{"formula": "Sc8C2BiPb3", "sg": "Amm2", "xc": "r2SCAN", "volume of the unit cell [Å³]": 606.6, "number of atoms in the cell": 28}